First-principles data

r2SCAN run on Sc4AsPS2 (P2/m) finished: states at the Fermi level = 0.38 per eV per atom
r²SCAN shifted to the HSE06 gap run on Sr6YAl(BO3)6 (R-3) finished: refractive index at 589 nm (across c) = 1.72, refractive index at 589 nm (along c) = 1.73
HSE06 run on Sr2AgBi (Fm-3m, no. 225) finished: calculated band gap = 0.06 eV
r2SCAN run on Sr3Pt7Cu2 (R-3m, no. 166) finished: mean Bader charge (Sr) = 1.41 e, mean Bader charge (Pt) = -0.66 e, mean Bader charge (Cu) = 0.20 e
r2SCAN run on silver thiophosphate (Ag3PS4) (Pmn2_1, no. 31) finished: electronic permittivity = 6.43, lowest optical vibration at Γ = 24 cm⁻¹, highest vibration at Γ, with the longitudinal shift = 539 cm⁻¹
r2SCAN run on ordered Mg0.75Cd0.25Se0.125S0.875 (P3m1, no. 156) finished: volume = 23.8 Å³ per atom
r2SCAN run on ordered Na0.5Li0.5Al2SiO6H (C2, no. 5) finished: formation energy = -2.83 eV per atom
r²SCAN+rVV10 run on Cs2Ag2TiSe4 (C222, no. 21) finished: mean electron effective mass = 0.90 electron masses
PBEsol run on ordered Cd0.5Zn0.5GeBi2 (I-4, no. 82), -1.5% biaxial strain parallel to (001) finished: lowest optical phonon at the zone centre (negative if imaginary) = 16.62 cm⁻¹
r2SCAN run on TiFeSi (Amm2) finished: largest spin moment within a sphere = 2.00 μB, best other order less best altermagnet = -27 meV per magnetic atom
r2SCAN run on LaCrAl5 (P4/mmm, no. 123) finished: plasma frequency = 3.15 eV, rms Fermi velocity = 4.36 ×10⁵ m/s, resistivity times mean free path = 24.0 ×10⁻¹⁶ Ω m², lowest plasma frequency = 1.86 eV, highest plasma frequency = 3.63 eV, resistivity times mean free path along best axis = 19.2 ×10⁻¹⁶ Ω m²
r2SCAN run on RhPO4 (Imma) finished: rms displacement at 298 K (O, a) = 0.084 Å, rms displacement at 298 K (O, b) = 0.074 Å, rms displacement at 298 K (O, c) = 0.077 Å
HSE06 with spin-orbit coupling where it matters, at 300 K run on In2GeSe (I-42d), carriers: electrons finished: density-of-states mass of the electrons in HSE06 = 0.03 mₑ
r²SCAN+SOC run on Sc3O4I (Cmcm, no. 63) finished: valence spin splitting = 0.00 meV, valence spin splitting coefficient α = 0.00 eV Å, conduction spin splitting = 0.00 meV, conduction spin splitting coefficient α = 0.00 eV Å
r2SCAN run on (031)-oriented SrFe2OS2 surface (Pmmn, no. 59), top layer half a plane of O, then 2 S, from the bulk band edges finished: surface electron affinity = 4.02 eV
LDA run on NbRuPt2 (P4/mmm, no. 123), Cu replacing Pt (CuPt), 12.5% Cu doping finished: density of states within about 0.4 eV of the Fermi level = 0.536 states/eV per atom